DFT results

| formula | symmetry | system | functional | remark | result |
|---|---|---|---|---|---|
| TaSe3 (tantalum triselenide) | P21/m, no. 11 | for T = 300 K | r²SCAN+rVV10 | - | median phonon MFP for thermal transport 64 nm; thermal-conductivity-weighted median phonon group velocity 2.1 km/s; κ-weighted median phonon relaxation time 30 ps |
| K2NiF4-type dibarium stannate | - | uniaxially strained by +4.5% along [100] | DFT (r2SCAN) | without LO-TO splitting | highest-frequency Γ mode without LO–TO splitting 633 cm^-1 |
| mercury beryllium telluride Hg2BeTe3 | Cmc21, no. 36 | (010) surface plane, terminated by Te over Be, from the bulk band edges | hybrid DFT (HSE06) | - | surface electron affinity χ 4.1 eV |
| chromium iridium nitride Cr3IrN | Pm-3m, no. 221 | Ir 4f core level, reference: iridium, in space group 225 | DFT (r2SCAN) | - | binding energy EB (EF = 0) 59.68 eV; XPS binding energy shift -1.12 eV; initial-state contribution to the core-level shift -1.25 eV; final-state contribution to the core-level shift 0.13 eV |
| LaYAgAl intermetallic | P4mm, no. 99 | (110) surface plane, film 7.6 angstroms in thickness | DFT (PBEsol) | - | DOS within ~0.2 eV of EF 1.014 states/eV per atom |
| MoIn7Mg16Cu8Se32 | P1, no. 1 | - | r²SCAN+rVV10 | - | incompressibility 53 GPa |
| SrCa2O3 | P-3m1 | - | hybrid DFT (HSE06) | - | calculated Eg (direct) 5.31 eV |
| Pu2O2S (plutonium(III) oxysulfide) | P-3m1, no. 164 | uniaxially strained by +0.8% along [0001] | PBEsol+U+SOC | - | magnetic moment per atom 1.8 μB/atom |
| Bi2Ti2O7 (bismuth pyrotitanate) | C2/m, no. 12 | - | r²SCAN shifted to the HSE06 gap | - | refractive index at 589 nm in a direction 33° from the a axis 2.28; refractive index nb at 589 nm 2.28; refractive index (589 nm, 27° from c) 2.34 |
| R-3m YOF(01-12) on Im-3m Mo(111) | - | - | r²SCAN+rVV10 | this method missed its lab check | electronic contribution to the film's out-of-plane dielectric constant 3.31 |
| SnPb4S3Se2 | I4mm, no. 107 | - | PBEsol+SOC | doubtful: it includes the strain energy of another functional's geometry | formation energy from the elements -0.5 eV/atom |
| CrVO4-type VPO4 | Cmcm | - | r²SCAN+U | - | dν/dP of the highest-wavenumber mode 3.6 cm-1/GPa; mode Grüneisen parameter of the highest-frequency phonon 0.35; lowest Grüneisen parameter among modes from 50 cm-1 upward -0.04; bulk modulus of elasticity 109 GPa |
| ScAs3Se2Te4 | R3m | - | r²SCAN+SOC | - | hole effective mass (harmonic mean over directions) 0.226 m_0 |
| AlB3P2As2 | P3m1 | -1% biaxial strain in the (0001) plane | DFT-LDA | - | cell volume per atom 14 Å^3/atom |
| amorphous 73.9Al2O3-26.1WO3 (mol%) | - | - | r²SCAN+rVV10 | a learned potential made the glass | specific heat capacity in the harmonic approximation at 500 K 0.728 J/(g K); specific heat capacity in the harmonic approximation at 600 K 0.765 J/(g K) |
| Sc2CF2 | P-3m1, no. 164 | sheet, 1L | vdW-DF3-opt1 | - | energy of cleavage 0.4 J/m² |